{"formula": "CdZn₇", "sg": "Fm3̄m", "xc": "PBEsol", "unit cell volume [Å³]": 486.6, "number of formula units Z": 4}
{"formula": "SnGeO4", "sg": "Cmmm", "xc": "SevenNet-l3i5 (machine-learned potential)", "unit cell volume [Å³]": 133.8, "number of formula units Z": 2, "volume per atom [Å³]": 11.15}
{"formula": "Ti₅W₃", "sg": "P4/mmm", "xc": "PET-OMAD-S (machine-learned potential)", "unit cell volume (Z = 1) [Å³]": 127.1}
{"formula": "Sr4AlGa5", "sg": "Amm2", "xc": "PBEsol", "unit cell volume [Å³]": 547.4, "number of formula units Z": 2}
{"formula": "MgTc₃Co₃P₄", "sg": "P6̄m2", "xc": "PBEsol", "unit cell volume (11 atoms) [Å³]": 137.3}
{"formula": "SrCa₃S₄", "sg": "Pm3̄m", "xc": "r²SCAN+rVV10", "unit cell volume [Å³]": 192.3, "number of atoms in the cell": 8, "volume per atom [Å³]": 24.04}
{"formula": "TiTaWAg", "sg": "P4mm", "xc": "vdW-DF2", "unit cell volume [Å³]": 73.75, "number of atoms in the cell": 4}
{"formula": "hexagonal tungsten silicide", "sg": "P6₂22", "xc": "PBE", "unit cell volume (9 atoms) [Å³]": 122.5}
{"formula": "LiIBr2", "sg": "P63/mmc", "xc": "PBEsol", "unit cell volume [Å³]": 242.5, "number of formula units Z": 2}
{"formula": "LaNiSb₂", "sg": "P4/nmm", "xc": "HSE06", "unit cell volume (Z = 2) [Å³]": 194.5}
{"formula": "RbLiNa₂SeS", "sg": "Imm2", "xc": "MACE-MPA-0 (machine-learned potential)", "unit cell volume [Å³]": 654.4, "number of atoms in the cell": 24}
{"formula": "Co₂Al₅", "sg": "C2/m", "xc": "HISS", "unit cell volume (14 atoms) [Å³]": 178.5}
{"formula": "HfTaV₄", "sg": "F4̄3m", "xc": "PBEsol", "unit cell volume (24 atoms) [Å³]": 362.5}
{"formula": "C8H8BrNS2", "sg": "P21", "xc": "r²SCAN+D3(BJ)", "unit cell volume (Z = 2) [Å³]": 479.2}
{"formula": "LaLiO₂", "sg": "P6₃/mmc", "xc": "WC", "unit cell volume (Z = 2) [Å³]": 142.0}
{"formula": "KNa₂Pb", "sg": "Fm3̄m", "xc": "r2SCAN", "unit cell volume (16 atoms) [Å³]": 519.2, "volume per atom [Å³]": 32.45}
{"formula": "fluorite thorium(IV) oxide", "xc": "BLYP", "unit cell volume [Å³]": 183.4, "number of formula units Z": 4}
{"formula": "Sn₂Ge₅Si", "sg": "P3m1", "xc": "PBE", "unit cell volume [Å³]": 212.6, "number of formula units Z": 1}
{"formula": "Li₂NiO₂F", "sg": "C2/m", "xc": "r²SCAN+U", "unit cell volume [Å³]": 99.12, "number of atoms in the cell": 12}
{"formula": "PbSO4", "sg": "Pmn21", "xc": "PBEsol", "unit cell volume (Z = 2) [Å³]": 178.9}
{"formula": "iron monoboride (FeB)", "sg": "Cmcm", "xc": "PBEsol", "unit cell volume (Z = 4) [Å³]": 62.02}
{"formula": "RuPt", "sg": "P4/mmm", "xc": "LDA", "unit cell volume [Å³]": 27.64, "number of atoms in the cell": 2}
{"formula": "GaAl4Sb5", "sg": "Imm2", "xc": "LDA", "unit cell volume [Å³]": 572.2, "number of formula units Z": 2}
{"formula": "Y₂ZrN₃", "sg": "P3̄m1", "xc": "PBEsol", "unit cell volume [Å³]": 79.76, "number of formula units Z": 1}
{"formula": "Mo4Be3B5", "sg": "P63/mmc", "xc": "LDA", "unit cell volume [Å³]": 211.7, "number of formula units Z": 2, "volume per atom [Å³]": 8.820}
{"formula": "PtRh₄Au₄", "sg": "I4/mmm", "xc": "HSE06", "remark": "doubtful", "unit cell volume (18 atoms) [Å³]": 283.2}
{"formula": "CeZrV₂Ge₂", "sg": "P2₁/m", "xc": "PBE", "unit cell volume (Z = 2) [Å³]": 216.8}
{"formula": "ZrNi₄S₄", "sg": "I4̄2m", "xc": "AM05", "unit cell volume (18 atoms) [Å³]": 292.0}
{"formula": "Au₂Sb", "sg": "Fm3̄m", "xc": "LAK", "unit cell volume (Z = 4) [Å³]": 301.2}
{"formula": "SrPd₅", "sg": "F4̄3m", "xc": "PBEsol", "unit cell volume (24 atoms) [Å³]": 419.3, "volume per atom [Å³]": 17.47}
{"formula": "Ni2CuSn", "sg": "Amm2", "xc": "PBEsol", "unit cell volume [Å³]": 205.1, "number of atoms in the cell": 16}
{"formula": "PdPtPb₈", "sg": "C222", "xc": "EAM (force field)", "unit cell volume (20 atoms) [Å³]": 580.9}